First-principles data

Within r²SCAN, Y8MnFe4Sc2GaO24 [Cc] is found to have a unit cell volume (Z = 4) of 1832 Å³.
Sc$_3$Ti$_3$Rh$_4$In$_6$ [Amm2] was studied in PBEsol, where its volume of the unit cell equals 579.8 Å³ and its number of atoms in the cell equals 32.
Pb$_3$O$_4$ [Pbam] was studied in PET-OMat-S (machine-learned potential), where its unit cell volume (Z = 2) equals 249.1 Å³.
BAl$_2$N$_3$ [P3m1] was studied in MACE-MPA-0 (machine-learned potential), where its unit-cell volume (Z = 1) equals 54.56 Å³.
Within r²SCAN, BaMg$_2$AuZn [I4mm] is found to have a cell volume of 255.2 Å³ and a number of atoms in the cell of 10.
face-centered cubic Au was studied in PBE, where its unit cell volume (4 atoms) equals 71.66 Å³ and its volume per atom equals 17.92 Å³.
Within r²SCAN+D3(BJ), AuS2I [C2221] is found to have a unit cell volume of 458.9 Å³, a number of formula units Z of 4 and a volume per atom of 28.68 Å³.
Within PBE, La$_2$FeAlO$_6$ [P4/mmm] (remark: doubtful) is found to have a volume of the unit cell (Z = 1) of 111.7 Å³ and a volume per atom of 11.17 Å³.
Within HSE06, KLiMg2H6 [C2/m] is found to have a cell volume V of 286.0 Å³, a number of formula units Z of 2 and a volume per atom of 14.30 Å³.
Within r²SCAN+D3(BJ), AgAuBr3Cl [Cc] is found to have a unit cell volume of 649.0 Å³ and a number of formula units Z of 4.
Within PBEsol, ordered Sc$_{0.3}$In$_{0.1}$Ga$_{0.2}$Al$_{0.4}$N [C2] (remark: doubtful: it relaxed to a cell whose proportions differ from the given one's by over 8%) is found to have a volume of the conventional unit cell of 486.8 Å³ and a number of atoms in the cell of 40.
TaW$_3$Mo$_4$ [Pmmm] was studied in PET-OMat-S (machine-learned potential), where its unit cell volume (Z = 1) equals 129.5 Å³.
Within LDA, ordered Ga$_{0.75}$Al$_{0.25}$P [R3m] is found to have a unit-cell volume (hexagonal axes) of 472.9 Å³ and a number of atoms in the cell of 24.
Within LDA, Ca$_2$GaGeAs [P2$_1$/m] is found to have a unit-cell volume (10 atoms) of 242.6 Å³ and a volume per atom of 24.26 Å³.
Si$_2$O$_3$ClF [P3] was studied in optB86b-vdW, where its unit cell volume (7 atoms) equals 133.1 Å³.
CsLuCdTe$_3$ [Cmcm] was studied in r²SCAN+rVV10, where its volume of the conventional unit cell equals 866.4 Å³ and its number of atoms in the cell equals 24.
Within r²SCAN+D3(BJ), BaSrTi2O6 [P4/mmm] is found to have a cell volume V (10 atoms) of 122.2 Å³.
Within r²SCAN, Ni$_3$TeSe [P2$_1$/m] is found to have a unit cell volume (10 atoms) of 159.6 Å³.
ScCoGe [Pnma] was studied in PBEsol, where its volume of the unit cell (12 atoms) equals 178.2 Å³.
Sr2CaNb4O8Te [P21/m] was studied in r²SCAN, where its unit cell volume equals 488.6 Å³ and its number of formula units Z equals 2.
Within r²SCAN, ScTi$_8$O$_6$ [P2/c] is found to have a unit cell volume (30 atoms) of 367.8 Å³.
InWN$_3$ [Cmme] was studied in r²SCANh, where its cell volume V equals 388.2 Å³, its number of atoms in the cell equals 20 and its volume per atom equals 19.41 Å³.
Within r²SCAN, Si$_2$GeO$_6$ [C222] is found to have a unit cell volume of 261.4 Å³ and a number of atoms in the cell of 18.
Within r²SCAN, TiNiPd$_2$ [Cmcm] is found to have a unit cell volume (32 atoms) of 438.1 Å³.
GaSc2SbSeTe5 [Pm] was studied in PBE, where its cell volume V equals 314.3 Å³ and its number of atoms in the cell equals 10.
Y$_8$Al$_{16}$PN$_{23}$ [Pm] was studied in r²SCANh, where its unit cell volume (48 atoms) equals 608.6 Å³.
HfSn$_2$GeO$_8$ [Cmm2] was studied in LDA, where its unit cell volume (Z = 2) equals 269.3 Å³.
Within r²SCAN, La$_4$AlSbSeS [P$\bar{1}$] is found to have a cell volume V (16 atoms) of 491.2 Å³.
Within PBEsol, Ac1 Na1 Pb2 S4 [Cccm] is found to have a volume of the conventional unit cell of 833.4 Å³ and a number of atoms in the cell of 32.
Within r²SCAN, AgNi(SO$_4$)$_2$ [P$\bar{1}$] is found to have a unit cell volume (Z = 1) of 144.7 Å³.
ZrTiSi$_2$ [Amm2] was studied in HSE06, where its volume of the conventional unit cell equals 128.8 Å³ and its number of formula units Z equals 2.
Within r²SCAN, ZrTiCo$_6$Al$_4$ [I4/mmm] is found to have a unit cell volume of 301.4 Å³ and a number of formula units Z of 2.